Task: estimate the AMSET without the carriers' screening of phonons (r2SCAN's bands fitted to HSE06's, with spin-orbit coupling) result for ZnHg2S3 (Cmc2_1, orthorhombic).
Answer: share of polar phonons in the pure crystal's scattering of electrons at 600 K 97 %, ratio of the best axis's peak power factor with electrons at 600 K by AMSET to the worst axis's at that doping 1.1, peak power factor with electrons at 600 K by AMSET along the best axis 3.3 μW/(cm K²), conductivity with 10¹⁹ electrons per cm³ at 600 K by AMSET 152 S/cm and mobility with 10¹⁹ electrons per cm³ at 600 K by AMSET 95 cm²/(V s)